Calculated properties

- HfIr<sub>3</sub>(100) on top of LaP(100): r2SCAN+rVV10 (remark: this method failed a lab check: work of separation) work of interfacial separation 3.22 J m-2
- Sr2SnPbSi (Pm), -2.4% biaxial strain in the (010) plane: r2SCAN+SOC atomic volume 30 Å^3/atom
- CsNdO<sub>2</sub> (R-3m): PBE0-1/3 magnetic moment 0.8 μB per atom
- (10-10)-oriented LiTaO<sub>2</sub> surface (P6<sub>3</sub>/mmc), terminated by Ta (out of TaO<sub>2</sub>) over 2 O (out of TaO<sub>2</sub>) and 2 Li: r2SCAN meta-GGA E<sub>surf</sub> 1.9 J m-2
- LaY<sub>2</sub>ScIn<sub>4</sub> (R-3m): r2SCAN meta-GGA atomic volume 27 Å^3/atom
- CaO4Br2 (Ccce): MACE-MPA-0+D3(BJ) (machine-learned potential) minimum optical phonon frequency ω<sub>min</sub> at the Γ point (imaginary modes negative) 71.70 cm⁻¹
- La<sub>5</sub>ScZn<sub>6</sub> (Immm): r2SCAN meta-GGA average net Bader charge per La atom 1.09 e, average net Bader charge per Sc atom 1.43 e, average net Bader charge per Zn atom -1.15 e
- RhSbTe (P2<sub>1</sub>3): r2SCAN meta-GGA magnetic moment 0.0 μB per atom
- Sc<sub>2</sub>RuZn<sub>4</sub> (P4/nmm): r2SCAN meta-GGA DOS(E<sub>F</sub>) 0.12 per eV per atom
- FePt<sub>3</sub>O<sub>8</sub> (P6<sub>3</sub>mc): r2SCAN meta-GGA DOS(E<sub>F</sub>) 0.18 per eV per atom
- LiMgTlF<sub>4</sub> (I4mm): DFT (PBEsol) conduction-band effective mass 0.57 m_e
- CaRu<sub>2</sub>GeSi (I4mm): r2SCAN meta-GGA real part ε<sub>1</sub> of the complex permittivity for 633 nm light 2.9, imaginary permittivity ε″ at 633 nm 15
- LaCo<sub>2</sub>Ga<sub>3</sub> (Cmcm): r2SCAN meta-GGA abs(C<sub>Q</sub>) for Co 22.7 MHz, highest NQR transition frequency for Co 4.85 MHz
- Ba<sub>2</sub>CuIrO<sub>6</sub> (I4/m), at 300 K: r2SCAN meta-GGA frequency ω at which the normalized cumulative κ<sub>L</sub> reaches 50% 57 cm⁻¹, frequency ω at which the normalized cumulative κ<sub>L</sub> reaches 90% 158 cm⁻¹
- amorphous Fe56B35Ga9: r2SCAN meta-GGA (remark: a learned potential made the glass) gravimetric density 7.030 g cm⁻³, average atomic coordination 11.735, mean bond length 2.387 Å, energy of formation -0.009 eV per atom
- Sr<sub>2</sub>Hf<sub>7</sub>O<sub>16</sub> (R-3): r2SCAN meta-GGA B<sub>0</sub> 197 GPa